Formula, Functional, Remark, Electron barrier [eV], Hole barrier [eV]
orthorhombic Pd7Se4(010)/cubic TiPtGe(110), r²SCAN+rVV10 with HSE06 band edges, this method failed a lab check: a barrier's change between two metals on one substrate, 1.02, 0.485
4H-SiC(000-1)–MgIr2 interface, r²SCAN with HSE06 band edges, this method failed its lab check, 1.03, 2.11